Simulation summary

We ran r2SCAN+D3(BJ)-ATM on Li5TaO5 in C2/m and found that its unit-cell volume (Z = 2) is 210.4 Å³. We ran r2SCAN+rVV10 on Hf1 Se8 Sn2 W1 in #156 and found that its unit-cell volume (12 atoms) is 296.1 Å³. When Ag2Si3 in P-3m1 is calculated with PBEsol, the unit-cell volume (5 atoms) is 89.18 Å³ and the volume per atom is 17.84 Å³. We ran r2SCAN+rVV10 on ordered Mg0.2Hg0.8Se0.2S0.8 in #82 and found that its unit-cell volume is 510.6 Å³ and its number of atoms in the cell is 20. When Si5 Sn1 in #38 is calculated with GFN1-xTB (tight binding), the unit-cell volume (Z = 4) is 560.5 Å³. When Cs4 H4 Pd1 Pt1 in #65 is calculated with vdW-DF3-opt2, the unit-cell volume (20 atoms) is 508.7 Å³. We ran LDA on ordered InAs0.4Sb0.6 in #44 and found that its unit-cell volume (20 atoms) is 623.6 Å³. We ran PET-OMat-S (machine-learned potential) on L12 Pt3Pd and found that its unit-cell volume is 61.96 Å³, its number of atoms in the cell is 4 and its volume per atom is 15.49 Å³. When H6 Mg1 Na1 Rh1 in #216 is calculated with AM05, the unit-cell volume is 312.3 Å³, the number of atoms in the cell is 36 and the volume per atom is 8.674 Å³. When Pt1 Si1 U1 in #12 is calculated with r2SCAN, the unit-cell volume is 230.4 Å³ and the number of formula units Z is 4. When Cd6 Se5 Te1 in #156 is calculated with PBEsol, the unit-cell volume is 349.2 Å³ and the number of atoms in the cell is 12. We ran GFN1-xTB (tight binding) on Bi2 Se1 Te2 in #160 and found that its unit-cell volume (hexagonal axes) is 431.4 Å³ and its number of formula units Z is 3. When Cl4 K1 Li1 Mg1 in #82 is calculated with r2SCAN+rVV10, the unit-cell volume (Z = 2) is 372.7 Å³. We ran BLYP on Th3P4-type La3Te4 and found that its unit-cell volume is 983.9 Å³ and its number of atoms in the cell is 28. When Cs1 Sc1 Te2 in #166 is calculated with r2SCAN, the unit-cell volume (hexagonal axes, Z = 3) is 435.2 Å³. We ran r2SCAN+rVV10 on CaSnO3 in Pnma and found that its unit-cell volume is 245.4 Å³ and its number of formula units Z is 4. We ran PBE on Mg1 Mn6 Sn6 in #191 and found that its unit-cell volume is 230.1 Å³ and its number of atoms in the cell is 13. We ran r2SCAN+U on Ba2MgFe2B2P4O18 in P-1 and found that its unit-cell volume (Z = 1) is 353.2 Å³. When ordered CdSiP1.5Sb0.5 in #5 is calculated with MACE-MPA-0 (machine-learned potential), the unit-cell volume (16 atoms) is 381.0 Å³. We ran HSE06+D3 on chalcopyrite copper gallium diselenide and found that its unit-cell volume is 338.9 Å³ and its number of formula units Z is 4. We ran PBE+D3(BJ) on Ba3CdF8 in Pm-3m and found that its unit-cell volume is 220.2 Å³, its number of atoms in the cell is 12 and its volume per atom is 18.35 Å³. When Mg1 Ni1 Rh1 in #74 is calculated with r2SCAN, the unit-cell volume is 170.9 Å³ and the number of atoms in the cell is 12. We ran MACE-MPA-0 (machine-learned potential) on Lu1 Pt2 Si2 in #139 and found that its unit-cell volume (Z = 2) is 167.5 Å³ and its volume per atom is 16.75 Å³. We ran r2SCAN+rVV10 on Mo1 Nb2 O6 in #162 and found that its unit-cell volume (9 atoms) is 104.1 Å³. We ran PBEsol on B1 Ga1 Ta2 in #194 and found that its unit-cell volume is 117.1 Å³ and its number of atoms in the cell is 8. When Sr3EuSi8 in R32 is calculated with r2SCAN, the unit-cell volume (hexagonal axes) is 829.4 Å³ and the number of atoms in the cell is 36. We ran LDA on cubic cesium silver bismuth bromide and found that its unit-cell volume (40 atoms) is 1330 Å³. When cobalt aluminide in #198 is calculated with PBEsol, the unit-cell volume is 93.86 Å³, the number of atoms in the cell is 8 and the volume per atom is 11.73 Å³. When Al1 Bi2 Co1 O6 in #146 is calculated with MACE-MPA-0 (machine-learned potential), the unit-cell volume (hexagonal axes, Z = 3) is 366.8 Å³. When ordered Si0.5Ge0.5 in #164 is calculated with LDA, the unit-cell volume is 84.53 Å³, the number of atoms in the cell is 4 and the volume per atom is 21.13 Å³. We ran PET-OMat-S (machine-learned potential) on Ag4 S1 Te3 Ti1 in #8 and found that its unit-cell volume is 505.1 Å³ and its number of atoms in the cell is 18. We ran r2SCAN on Er1 H1 Po1 in #187 and found that its unit-cell volume (3 atoms) is 60.33 Å³.